* Pr2Co2SiC [Immm, no. 71]: r²SCAN electrons per atom (filled shells, Pr 5d) 2.1, band centre from the Fermi level (filled shells, Pr 5d) -2.41 eV, electrons per atom (filled shells, Co 3d) 7.9, band centre from the Fermi level (filled shells, Co 3d) -2.15 eV, electrons per atom (filled shells, Si 3p) 3.1, band centre from the Fermi level (filled shells, Si 3p) -3.07 eV
* Ra2AcTaO6 [C2/m]: r²SCAN electrons per atom (filled shells, Ac 6d) 1.3, band centre from the valence band top (filled shells, Ac 6d) -2.43 eV, electrons per atom (filled shells, Ac 5f) 0.6, band centre from the valence band top (filled shells, Ac 5f) -1.93 eV, electrons per atom (filled shells, Ta 5d) 2.4, band centre from the valence band top (filled shells, Ta 5d) -2.98 eV
* Sc11Pd4Zn9 [Cmmm, no. 65]: r²SCAN electrons per atom (filled shells, Sc 3d) 2.0, band centre from the Fermi level (filled shells, Sc 3d) -1.80 eV, electrons per atom (filled shells, Pd 4d) 9.3, band centre from the Fermi level (filled shells, Pd 4d) -3.83 eV, electrons per atom (filled shells, Zn 3d) 9.9, band centre from the Fermi level (filled shells, Zn 3d) -7.23 eV
* Sc3Mo2Ge4 [Pnma, no. 62]: r²SCAN electrons per atom (filled shells, Sc 3d) 2.0, band centre from the Fermi level (filled shells, Sc 3d) -1.93 eV, electrons per atom (filled shells, Mo 4d) 5.5, band centre from the Fermi level (filled shells, Mo 4d) -2.21 eV, electrons per atom (filled shells, Ge 4s) 1.3, band centre from the Fermi level (filled shells, Ge 4s) -9.22 eV
* K2Sc2HfSe6 [C2/m, no. 12]: r²SCAN+rVV10 electrons per atom (filled shells, K 3p) 6.0, band centre from the valence band top (filled shells, K 3p) -13.73 eV, electrons per atom (filled shells, Sc 3d) 1.6, electrons per atom (filled shells, Hf 5d) 2.6, electrons per atom (filled shells, Se 4p) 4.8, band centre from the valence band top (filled shells, Se 4p) -2.20 eV
* CsBiCr2O8 [P-3]: r²SCAN electrons per atom (filled shells, Cs 5p) 6.0, band centre from the valence band top (filled shells, Cs 5p) -6.00 eV, electrons per atom (filled shells, Bi 6s) 1.7, band centre from the valence band top (filled shells, Bi 6s) -7.60 eV, electrons per atom (filled shells, Bi 6p) 1.1, band centre from the valence band top (filled shells, Bi 6p) -4.38 eV
* Rb2Ga2Se3 [C2/m]: r²SCAN+rVV10 electrons per atom (filled shells, Rb 4p) 6.0, band centre from the valence band top (filled shells, Rb 4p) -11.16 eV, electrons per atom (filled shells, Ga 4s) 1.1, band centre from the valence band top (filled shells, Ga 4s) -6.39 eV, electrons per atom (filled shells, Ga 4p) 1.8, electrons per atom (filled shells, Se 4p) 4.8
* Dy2Tc2O7 [Fd-3m]: r²SCAN electrons per atom (filled shells, Dy 5d) 1.1, band centre from the valence band top (filled shells, Dy 5d) -4.47 eV, electrons per atom (filled shells, Tc 4d) 4.7, band centre from the valence band top (filled shells, Tc 4d) -3.47 eV, electrons per atom (filled shells, O 2p) 4.9, band centre from the valence band top (filled shells, O 2p) -4.01 eV